## Na3Cu(CO3)(PO4) (space group P2_1/m, #11)
r2SCAN+U results
energy above hull: 0.0 meV/atom
density: 3.21 g/cm³

## C15H17NO4 (space group P21)
r2SCAN+rVV10 results
energy above hull: 197 meV/atom
cohesive energy: 4.88 eV/atom
density: 1.41 g/cm³